Q: What does r²SCAN+rVV10 give for BeMgSe$_2$ in I-42d?
A: The static dielectric constant used in the polaron calculation is 7.5.

Task: estimate the r2SCAN result for chalcopyrite AgAlSe2 in I-42d.
Answer: static dielectric constant used in the polaron calculation 8.5

Q: What does r2SCAN give for zinc-blende magnesium selenide?
A: The static dielectric constant used in the polaron calculation is 6.7.